First-principles data

formula	symmetry	system	functional	isotropic part of the surface stress tensor (positive for tension) [N/m]
(100)-oriented orthorhombic SiSe2 surface	Ibam, No. 72	Se termination above Si	r²SCAN+rVV10	0.0